Simulation summary

Within HSE06+D3, C1 F4 (C2/c) is found to have a unit cell volume of 268.3 Å³ and a number of formula units Z of 4. B1 Ga1 In2 P4 (I-42m) was studied in PBEsol0, where its unit cell volume equals 314.7 Å³, its number of formula units Z equals 2 and its volume per atom equals 19.67 Å³. Within PET-OMAD-S (machine-learned potential), O3 W1 (Im-3) is found to have a unit cell volume (Z = 2) of 110.2 Å³. Sb2 Se1 Te2 (Cm) was studied in rev-vdW-DF2, where its unit cell volume equals 615.6 Å³ and its number of atoms in the cell equals 20. As1 Ga4 P1 Sb2 (Pmm2) was studied in r2SCAN meta-GGA, where its unit cell volume (8 atoms) equals 200.0 Å³. Co1 Cu1 P2 Sr1 (P4/nmm) was studied in r2SCAN meta-GGA, where its unit cell volume (Z = 2) equals 170.2 Å³. Within r2SCAN+rVV10, Ta4Se9 (R3m) is found to have a unit cell volume (hexagonal axes) of 1017 Å³ and a number of atoms in the cell of 39. Within DFT (PBEsol), Se3 Sr1 Zr1 (P63/mmc) is found to have a unit cell volume (10 atoms) of 262.9 Å³. Within r2SCAN meta-GGA, B2 O6 Sc1 Y1 (C2) is found to have a unit cell volume (20 atoms) of 220.2 Å³. Co3 Mo3 Ta2 (Amm2) was studied in DFT (PBE), where its unit cell volume (Z = 2) equals 232.0 Å³. Within optB86b-vdW, paraelectric SbSI (Pnma) is found to have a unit cell volume (12 atoms) of 371.5 Å³. Ag1 S3 Ta1 (Cmcm) was studied in r2SCAN meta-GGA, where its unit cell volume equals 372.6 Å³, its number of formula units Z equals 4 and its volume per atom equals 18.63 Å³. Within r2SCAN+D4, S1 Se1 W1 (P-3m1) is found to have a unit cell volume (6 atoms) of 116.9 Å³. Within DFT (PBEsol), K1 Mg1 Sb1 (P4/nmm) is found to have a unit cell volume (Z = 2) of 187.3 Å³. NaHf2VF11 (C2/m) was studied in DFT (PBE), where its unit cell volume (Z = 2) equals 445.2 Å³. Fe1 Mn1 O6 Y2 (P21/c) was studied in r2SCAN+U, where its unit cell volume equals 226.4 Å³, its number of atoms in the cell equals 20 and its volume per atom equals 11.32 Å³. K2 Se2 Te1 (Cmc21) was studied in r2SCAN+rVV10, where its unit cell volume equals 626.2 Å³, its number of formula units Z equals 4 and its volume per atom equals 31.31 Å³. Within MACE-MPA-0 (machine-learned potential), O4 Ti1 V1 (P-421m) is found to have a unit cell volume of 126.5 Å³ and a number of formula units Z of 2. Cu2 Mo1 Ti3 (P-3m1) was studied in EAM (force field), where its unit cell volume (6 atoms) equals 93.98 Å³. Bi1 Lu1 O3 (P3m1) was studied in DFT (PBE), where its unit cell volume equals 71.37 Å³ and its number of formula units Z equals 1. tetragonal HfO2 was studied in DFT (PBEsol), where its unit cell volume (6 atoms) equals 65.73 Å³. Cs2CaTeS (Ima2) was studied in PET-OMat-S (machine-learned potential), where its unit cell volume (Z = 4) equals 903.4 Å³. ZrCrSi (Pnma) was studied in r2SCAN meta-GGA, where its unit cell volume equals 197.2 Å³ and its number of formula units Z equals 4. As1 Bi1 La2 (R-3m) was studied in DFT (PBEsol), where its unit cell volume (hexagonal axes, Z = 3) equals 380.1 Å³ and its volume per atom equals 31.67 Å³.